First-principles data

Crystal  Symmetry  Case  Theory  Remark  Result  experiment
hexagonal La2O3  P-3m1  vacancy of La next to a vacancy of O  hybrid DFT (HSE06)  v_La–v_O(-5) may not be converged  net spin moment (charge -5) 0 μB  -
SrNb$_2$O$_6$(010) with an Y$_2$BiO$_2$(001) overlayer  -  -  r²SCAN+rVV10  this method failed a lab check: work of separation  work of separation 2.13 J/m²  -
Na2SrNpTe4  P2/m  -  r²SCAN+rVV10  -  volume 33 Å³ per atom  -
NiPd(BO3)2  R-3  -  r²SCAN+U  -  mean Bader basin volume (Ni) 8.6 Å³; mean Bader basin volume (Pd) 10.7 Å³; mean Bader basin volume (B) 1.5 Å³; mean Bader basin volume (O) 11.3 Å³  -
La3NS3  Pnma  holes  r²SCAN + spin-orbit coupling  -  Seebeck coefficient at 900 K (doping 1e+18 per cm³) 773 μV/K; Seebeck coefficient at 900 K (doping 1e+19 per cm³) 576 μV/K; Seebeck coefficient at 900 K (doping 1e+20 per cm³) 378 μV/K; Seebeck coefficient at 900 K (doping 1e+21 per cm³) 188 μV/K  -
iron iridium germanide (Fe$_6$IrGe)  R-3m, no. 166  -  DFT (r2SCAN)  -  plasma frequency 4.98 eV; rms Fermi velocity 4.33 ×10⁵ m/s; resistivity times mean free path 11.2 ×10⁻¹⁶ Ω m²; lowest plasma frequency 4.65 eV; highest plasma frequency 5.14 eV; resistivity times mean free path along best axis 10.3 ×10⁻¹⁶ Ω m²  -
zircon-type terbium phosphate  -  substitutional fluorine impurity at the oxygen site (FO), optimal growth conditions for forming the defect  r²SCAN with HSE06 band edges  -  formation energy with Fermi level at valence band top (charge +1) -2.44 eV; formation energy with Fermi level at valence band top (charge 0) 2.65 eV; formation energy with Fermi level at valence band top (charge -1) 7.03 eV  -
Mg2CoSn  P63/mmc  -  DFT (r2SCAN)  -  elastic constant (C11) 148 GPa; elastic constant (C12) 69.8 GPa; elastic constant (C13) 30.0 GPa; elastic constant (C33) 110 GPa; elastic constant (C44) 49.4 GPa  -
Rh$_3$Mg$_2$In intermetallic  P-3m1, no. 164  -  MS1  -  density of states within about 0.4 eV of the Fermi level 0.417 states/eV per atom; energy of mixing from RhIn and RhMg in the Pm-3m structure -88.70 meV/atom  -
zirconium titanium antimonide (ZrTi$_2$Sb)  P4$_2$/mmc, no. 131  -  DFT (r2SCAN)  -  shear modulus 41 GPa; Young's modulus 110 GPa  -
Ti5NbBi2  I4/mmm  -  DFT (r2SCAN)  -  field gradient Vzz (Nb) 10.6 ×10²¹ V/m²; field gradient's asymmetry (Nb) 0.01; quadrupole coupling size (Nb) 81.7 MHz; highest NQR line (Nb) 13.6 MHz; field gradient Vzz (Bi) -2.91 ×10²¹ V/m²; field gradient's asymmetry (Bi) 0.11  -
bismuth antimonide (BiSb$_2$)  C2/m, no. 12  -  r²SCAN+rVV10  -  sunlight absorbed by an opaque piece 48 %; daylight through a 10 nm film 14 %; width of hyperbolic range 0.00 eV; mean interband ε2 from 800 to 2500 nm 9.7  -
SrCl2  P42/mnm  -  HSE06+BSE  -  binding energy of the lowest direct exciton 1.157 eV; energy of the lowest bright exciton 5.695 eV; refractive index at 589 nm with excitons 1.736  SrCl2 (Fm-3m): refractive index 1.65 (at 589 nm)
Li8CdTl3  Cm  -  the Boltzmann equation for a metal (on r²SCAN's electron-phonon coupling, with PBEsol's spin-orbit correction)  -  mean free path of electrons at 300 K in r2SCAN, with any correction for spin-orbit coupling 6.1 nm; phonon-limited resistivity at 300 K in r2SCAN, with any correction for spin-orbit coupling 29.18 μΩ cm; resistivity at 300 K of a square wire 8 nm wide in r2SCAN, with any correction for spin-orbit coupling 34.5 μΩ cm; Drude lifetime of the electrons at 300 K in r2SCAN, with any correction for spin-orbit coupling 7.7 fs; ratio of the highest to the lowest resistivity by direction 2.24; phonon-limited resistivity at 300 K along the best direction 21.33 μΩ cm  -
Sc6Fe  Pnma  -  DFT (r2SCAN)  -  volume 23 Å³ per atom  -
Sr$_2$EuCu$_2$NbO$_8$  I4/mcm, no. 140  -  r²SCAN+U  -  electrons per atom (filled shells, Eu 5d) 1.2; band centre from the valence band top (filled shells, Eu 5d) -3.34 eV; electrons per atom (filled shells, Eu 4f) 6.3; band centre from the valence band top (filled shells, Eu 4f) -1.11 eV; electrons per atom (filled shells, Cu 3d) 9.2; band centre from the valence band top (filled shells, Cu 3d) -3.69 eV  -
nickel rhodium germanide (Ni$_3$Rh$_4$Ge)  I4/mmm, no. 139  -  DFT (r2SCAN)  -  bulk modulus 222 GPa  -
potassium strontium iodide (K$_6$SrI$_8$)  Fm-3m, no. 225  -  r²SCAN+rVV10  -  mean Bader basin volume (K) 22.9 Å³; mean Bader basin volume (Sr) 20.6 Å³; mean Bader basin volume (I) 61.1 Å³  -
cesium gold fluoride (Cs$_5$Au$_4$F)  I4, no. 79  -  DFT (r2SCAN)  -  energy of formation -0.8 eV per atom  -
sodium lanthanum selenide (NaLaSe$_4$)  P4/nbm, no. 125  -  phonons at Γ and the response to a field (r²SCAN+rVV10)  -  static permittivity, as AMSET was given it 11.6; polar phonon's effective energy 23 meV  -
lithium aluminum germanide (LiAlGe$_6$)  P-1, no. 2  -  r²SCAN+rVV10  -  bulk modulus 67 GPa  -
HgPb$_2$ICl$_3$  Cm, no. 8  -  DFT (r2SCAN)  -  mean distance from Cl to its 3 nearest neighbours 2.942 Å; mean distance from I to its 3 nearest neighbours 3.268 Å  -
In5Bi2  C2/m  -  r²SCAN+rVV10  -  states at Fermi level with spin-orbit coupling 0.44 per eV per atom  -
MgYNi4  F-43m  -  DFT-PBEsol  -  density of states within about 0.2 eV of the Fermi level 0.865 states/eV per atom  -